First-principles data

Formula & Symmetry & Method & Calculated direct gap E$_g$,dir [eV] \\
\hline
RbTaO$_3$ (rubidium tantalate) & R3m & GW (G₀W₀@PBE) & 4.461 \\